DFT results

compound & space group & case & functional & result \\
\hline
Ir8Rh2Ta & C2/m & - & r2SCAN & volume-normalised absorption cross-section of a small spherical particle in water over 400–700 nm 8.3 μm²/μm³; volume-normalised absorption cross-section of a small spherical particle in water over 700–1350 nm 2.0 μm²/μm³ \\
Ba2HTeO6 & P1 & - & r2SCAN & energy above hull (E_hull) 90 meV/atom; crystal binding energy relative to isolated atoms 4.48 eV atom⁻¹; crystal density 5.48 g/cc; SOC-corrected formation energy -1.903 eV atom⁻¹ \\
open-framework Si (Si24) & Cmcm & interstitial Si, under the most favorable growth conditions for the defect & r2SCAN with HSE06 band edges & formation energy in the +2 charge state with the Fermi level at the valence band maximum 2.42 eV; formation energy in the +1 charge state with the Fermi level at the valence band maximum 2.31 eV; formation energy in the 0 charge state with the Fermi level at the valence band maximum 2.75 eV; formation energy in the -1 charge state with the Fermi level at the valence band maximum 3.75 eV; formation energy in the -2 charge state with the Fermi level at the valence band maximum 5.50 eV \\
MnPb2TeO6 & Fm-3m & - & r2SCAN+U & mean Bader charge on lead atoms 1.45 e; mean Bader charge on manganese atoms 1.62 e; mean Bader charge on tellurium atoms 3.40 e; mean Bader charge on oxygen atoms -1.32 e \\
Mn6Si3Ge & R3m & - & r2SCAN & magnetization M 1.1 μB/atom \\
La2CF & R3m & - & r2SCAN & Re(ε) at 633 nm 6.3; dielectric loss factor ε″ at 633 nm wavelength 7.1 \\
Au2B & P63/mmc & - & r2SCAN & lowest optical phonon frequency at Γ (imaginary shown as negative) 34.08 cm-1 \\
Pd8NbTi2 & C2/m & - & r2SCAN & plasma frequency 2.93 eV; rms band velocity at the Fermi level 3.28 ×10⁵ m/s; ρλ 20.7 ×10⁻¹⁶ Ω m²; minimum unscreened plasma frequency 2.33 eV; ħω_p (max) 3.32 eV; ρ × λ (best axis) 14.8 ×10⁻¹⁶ Ω m² \\